tetragonal Cs₄Rb₂MgV₂PoO₈ (I4̄, no. 82); r²SCAN; net magnetic moment 0.00 μB per formula unit
Mn3Co3Ni2 (Immm); WC (remark: another spin order may be lower); net magnetic moment 12.67 μB per formula unit
Ru2SiB2 (I4/mmm); r²SCAN; net magnetic moment 0.00 μB per formula unit
MgRhF6 (R-3); HISS; net magnetic moment 1.00 μB per formula unit
orthorhombic MnFe₂Pt₃Ni₆ (Pmm2, no. 25); r²SCAN (remark: another spin order may be lower); net magnetic moment 15.99 μB per formula unit
CaNi3Al2 (P6/mmm); r2SCAN+rVV10; net magnetic moment 0.00 μB per formula unit
orthorhombic Rb₃CuO₂I (Fmmm, no. 69); r2SCAN+rVV10; net magnetic moment 0.00 μB per formula unit
orthorhombic NaBaCl₃ (Cmcm, no. 63); r2SCAN+rVV10; net magnetic moment 0.00 μB per formula unit
Mg4Te3Se (I-42m); r2SCAN+rVV10; net magnetic moment 0.00 μB per formula unit
monoclinic K₂CuF₄ (C2/m, no. 12); optB88-vdW (remark: another spin order may be lower); net magnetic moment 1.00 μB per formula unit
triclinic Cu₆ZnSn (P1̄, no. 2); r²SCAN; net magnetic moment 0.00 μB per formula unit
tetragonal TiNbO₄ (I4̄m2, no. 119); PBEsol; net magnetic moment 0.64 μB per formula unit
rhombohedral Ca₂PdZn (R3m, no. 160); r2SCAN+rVV10; net magnetic moment 0.00 μB per formula unit
Co5Pt2 (C2/m); N12; net magnetic moment 8.98 μB per formula unit
monoclinic PbFeBr₅ (C2/c, no. 15); r2SCAN+U+rVV10; net magnetic moment 0.00 μB per formula unit
AmO2 (I41/amd); AM05+U (remark: another spin order may be lower); net magnetic moment 5.00 μB per formula unit